According to MS1, NbW6Al in R-3m has a conventional cell volume (hexagonal axes) of 378.6 Å³ and a number of formula units Z of 3.
According to r2SCAN+SOC, NbAg3 in P4/nmm has a conventional cell volume (Z = 2) of 141.8 Å³ and a volume per atom of 17.73 Å³.
At the HSE06 hybrid DFT level, LiMgPtSb in F-43m shows a conventional cell volume of 270.5 Å³, a number of formula units Z of 4 and a volume per atom of 16.90 Å³.
According to DFT-LDA, CsClF6 in R-3m has a conventional cell volume (hexagonal axes, Z = 3) of 374.7 Å³ and a volume per atom of 15.61 Å³.
At the r2SCAN meta-GGA level, W3Al in Pm-3n shows a conventional cell volume (8 atoms) of 123.3 Å³.
At the r2SCAN meta-GGA level, Y2Sc3RuSn2 in P4/mmm shows a conventional cell volume (16 atoms) of 390.1 Å³.
At the r2SCANh level, Sr3Cu2Sc2O5S2 in I4/mmm shows a conventional cell volume of 428.1 Å³, a number of atoms in the cell of 28 and a volume per atom of 15.29 Å³.
According to r2SCAN meta-GGA, NbGeAs in P4/nmm has a conventional cell volume (Z = 2) of 102.2 Å³ and a volume per atom of 17.04 Å³.